{"formula": "Mo2SSe2Te", "sg": "Cm", "case": "sheet, 1 layer", "xc": "PET-OMat-S+D3(BJ) (machine-learned potential)", "cleavage energy E_cl [J/m^2]": 0.5}
{"formula": "Cu₃CaBa₂O₆", "sg": "P4/mmm", "xc": "r2SCAN", "net magnetization [μ_B/atom]": 0.0}
{"formula": "FeMnB₂", "sg": "Pmc2₁", "case": "double counting: fixed, bands: r2scan, kelvin: 600", "xc": "r²SCAN+DMFT at 600 K with a fixed double counting, paramagnetic", "E_g (DMFT, paramagnetic) [eV]": 0.0, "largest DMFT instantaneous local moment m_inst along the spin quantisation axis [μ_B]": 2.19}
{"formula": "SnVS₄", "sg": "Imma", "case": "(110) slab, 9.8 Å thick", "xc": "r2SCAN", "mean density of states in a window of roughly ±0.2 eV centred on E_F [states/eV per atom]": 0.210, "maximum site-projected spin moment [μ_B]": 1.387}
{"formula": "amorphous Hf₀.₈₇Ta₀.₁₃O₂.₀₆", "xc": "r²SCAN+rVV10", "remark": "a learned potential made the glass", "high-frequency dielectric constant": 4.34, "ε_static": 18.8}
{"formula": "Fe6AlB2", "sg": "Immm", "xc": "r2SCAN", "net magnetization [μ_B/atom]": 1.6}
{"formula": "FrAlF4·2H2O", "sg": "C2/c", "xc": "r2SCAN", "energy above hull (E_hull) [meV per atom]": 0.0, "density [g/cm3]": 4.14, "ΔH_f (incl. SOC) [eV per atom]": -2.340}
{"formula": "LaAgCsBr₆", "sg": "C2", "xc": "HSE06", "largest sphere-integrated Ag moment magnitude [μ_B]": 0.33, "largest sphere-integrated Br moment magnitude [μ_B]": 0.14}
{"formula": "RbCaF₃(100) covered by SnSb₂Te₄(0001)", "xc": "r²SCAN+rVV10", "work of separation W_sep [J/m^2]": 0.224, "closest atomic contact across the interface [Å]": 3.40, "interface dipole Δ [eV]": 0.154}
{"formula": "LuScV2O8", "sg": "I-4", "xc": "PET-OMat-S (machine-learned potential)", "lowest zone-center optical phonon frequency (negative if imaginary) [1/cm]": 131.6}
{"formula": "magnesium boron nitride", "sg": "P6₃/mmc", "case": "Be-for-B substitution, in the growth limit that most favours this defect", "xc": "r²SCAN with HSE06 band edges", "remark": "further charges may be stable", "defect formation energy of the 0 charge state for E_F at the valence band edge [eV]": 1.76, "defect formation energy of the -1 charge state for E_F at the valence band edge [eV]": 2.56}
{"formula": "Al₂GaCo", "sg": "Cmcm", "xc": "time-dependent r²SCAN", "main peak position of the TDDFT energy-loss function [eV]": 17.3}
{"formula": "Zn₃SeTe₂", "sg": "I4̄m2", "xc": "Stillinger-Weber (force field)", "C44 [GPa]": 31.37, "ν_VRH": 0.320, "aggregate compressional wave velocity V_P [km s⁻¹]": 4.311, "polycrystalline transverse sound velocity [km s⁻¹]": 2.217, "θ_D from elastic constants [K]": 247.9}
{"formula": "amorphous Hf–Si–N–O (18.2 at.% Hf, 18.2 at.% Si, 18.2 at.% N and 45.5 at.% O)", "case": "O antisite on the N site, average over sites", "xc": "HSE06", "remark": "this method missed its lab check in oxides; a learned potential made the glass", "E_vert(-1→0) referenced to the valence band maximum [eV]": 1.58, "vertical charge transition level below the CBM, charge -1 to 0 [eV]": 2.80}
{"formula": "SnCoSb", "sg": "F4̄3m", "case": "121Sb Mössbauer parameters", "xc": "r2SCAN", "Sb Mössbauer isomer shift with respect to InSb [mm/s]": 0.09, "antimony nuclear quadrupole coupling e²Qq [mm/s]": 0.00}
{"formula": "RbUO2(NO3)3", "sg": "R-3c", "case": "neutral U vacancy, U-rich", "xc": "r2SCAN", "formation energy without structural relaxation [eV]": 21.29, "ΔM_net [μ_B]": 0.0}
{"formula": "C", "sg": "Fd-3m", "case": "Al on C's site next to interstitial C", "xc": "r2SCAN", "remark": "Al_C–C_i(+2) has rearranged away from the named sites", "binding energy E_b (energy released on pairing) for Al_{C} (q = +1) + Cᵢ (q = +1) ⇌ (Al_{C}-Cᵢ) (q = +2) [eV]": 3.85}
{"formula": "MoWNa₂O₆", "sg": "Fm3̄m", "xc": "r2SCAN", "V/N [Å³ per atom]": 12}
{"formula": "TiFe₆Ni₅O₁₆", "sg": "P2/m", "xc": "r2SCAN", "density [g/cm3]": 5.41, "energy relative to the most stable decomposition products [meV per atom]": -3, "cohesive energy (E_coh) [eV per atom]": 5.33}
{"formula": "GaRhSc₂", "sg": "P4/mmm", "xc": "r2SCAN", "resistivity–mean free path product along the worst axis [×10⁻¹⁶ Ω m²]": 11.7}
{"formula": "cubic Laves phase Co₂Ti", "case": "single nickel impurity atom", "xc": "r2SCAN", "remark": "it replaces Ti; with a chemical potential of -0.82 eV for the replaced atom", "solution energy relative to the elemental solute [eV]": -0.33}
{"formula": "Sc₂BaSi₃O₁₀", "sg": "P2₁/m", "case": "T/K = 300", "xc": "r2SCAN", "size of cubic forces relative to harmonic forces in per cent for classical thermal motion": 13, "percentage of the inverse lifetime of heat-carrying phonons due to four-phonon collisions": 6, "wave-like tunneling share of κ_L in percent": 12}
{"formula": "CuNi₈Co₄", "sg": "C2/m", "xc": "r2SCAN", "formation enthalpy [eV per atom]": 0.0}
{"formula": "Sn₃CuAgCo₇", "sg": "Imm2", "xc": "MACE-MPA-0 (machine-learned potential)", "remark": "without LO-TO splitting", "highest phonon wavenumber at q = 0 (without LO–TO splitting) [1/cm]": 232}
{"formula": "LaMnC2", "sg": "Amm2", "xc": "r2SCAN", "ε_2 at 3 eV excluding the intraband (Drude) term": 12, "ε_2 at 5 eV excluding the intraband (Drude) term": 6.5}
{"formula": "Al₃ScN₄", "sg": "Cm", "case": "vacancy on the Al sublattice, 2a (0.24, 0, 0.9)", "xc": "r²SCAN with HSE06 band edges", "zero-phonon line for electron capture in charge state -1 [eV]": 2.75, "lattice reorganization energy λ (e⁻ capture, initial q = -1) [eV]": 0.50, "average vibrational quantum for electron capture by a centre of charge -1 [meV]": 65, "lower-bound Huang-Rhys factor for capture of an electron by the defect with charge -1": 7.7, "classical NMP barrier (e⁻ capture, initial charge state -1) [eV]": 2.54, "emission peak energy for radiative electron capture in charge state -1 [eV]": 2.25}
{"formula": "Mg2Zn4TeSSe4", "sg": "C2/m", "case": "on the lattice of Mg2Cd4TeSSe4", "xc": "r2SCAN", "mean distance to the closest neighbouring atom [Å]": 2.642, "mean bond length between the Zn site and its 6 nearest neighbours [Å]": 2.814}
{"formula": "VSc₂Te₄", "sg": "Cm", "xc": "HSE06", "theoretical band gap [eV]": 0.9}
{"formula": "TlKBr₄", "sg": "Pnna", "xc": "r²SCAN+rVV10", "gravimetric heat capacity at constant volume (298 K) [J/(g K)]": 0.260}
{"formula": "Ta2FePdSn2", "sg": "I-42d", "xc": "r2SCAN", "energy above hull (E_hull) [meV per atom]": 71, "cohesive energy (E_coh) [eV per atom]": 5.35, "density [g/cm3]": 11.3, "ΔH_f (incl. SOC) [eV per atom]": -0.145}
{"formula": "VNi₃(112) covered by Hf₂Si(101)", "xc": "r²SCAN+rVV10", "work of separation W_sep [J/m^2]": 4.30, "closest atomic contact across the interface [Å]": 2.27, "contact potential difference V_CPD [eV]": -1.63}
{"formula": "BaGeTeO₆", "sg": "P312", "case": "Sb-for-Te substitution, in the growth limit that most favours this defect", "xc": "r²SCAN with HSE06 band edges", "remark": "further charges may be stable", "energy of defect formation with the Fermi level at the gap centre [eV]": 1.02}